Calculated properties

| compound | space group | functional | result |
|---|---|---|---|
| orthorhombic Al₃Ga₂P₄As | No. 44 | r2SCAN+D4 | unit cell volume 413.4 Å³; number of formula units Z 2 |
| orthorhombic Mg₂CdSe₃ | No. 71 | optB86b-vdW | unit cell volume (Z = 2) 257.7 Å³ |
| trigonal Ti₂NbC₂N | No. 156 | SCAN | conventional cell volume 61.90 Å³; number of formula units Z 1; volume per atom 10.32 Å³ |
| rhombohedral YLa₃Te₆ | No. 167 | r2SCAN+D4 | volume of the conventional unit cell (hexagonal axes) 2011 Å³; number of formula units Z 6 |
| cubic Fe₂Pt | No. 225 | SCAN | unit cell volume (12 atoms) 195.3 Å³; volume per atom 16.28 Å³ |
| tetragonal Zn₂Cd₂MgTe₅ | No. 119 | vdW-DF3-opt2 | unit cell volume 642.2 Å³; number of formula units Z 2 |
| tetragonal PbGe₈Si₇S₃₂ | No. 81 | r2SCANh | conventional cell volume 1137 Å³; number of formula units Z 1 |
| monoclinic Co₂Mn₃ | No. 12 | MEAM (force field) | cell volume (Z = 2) 116.2 Å³; volume per atom 11.62 Å³ |
| orthorhombic NbSrNO₂ | No. 46 | r²SCAN | unit-cell volume (20 atoms) 269.1 Å³ |
| rock-salt barium oxide | No. 225 | PBEsol, at 300 K with vibrations, on the crystal relaxed again in that | volume of the unit cell (Z = 4) 168.1 Å³ |
| rhombohedral ZrCaNP | No. 160 | GGA-PBE | cell volume (hexagonal axes) 203.6 Å³; number of formula units Z 3 |
| hexagonal NbHfN₂ | No. 187 | r²SCAN | cell volume V 44.44 Å³; number of formula units Z 1 |